{"compound": "Nb₆Mo₂WPt₃", "space_group": "Immm", "method": "DFT-PBEsol", "remark": "doubtful: the cells may differ in a second way, such as a distortion that only some of them made, so their differences needn't come from the stated change", "mean Mo–neighbor distance (8 nearest neighbors) [Å]": 2.789, "mean W–neighbor distance (8 nearest neighbors) [Å]": 2.741}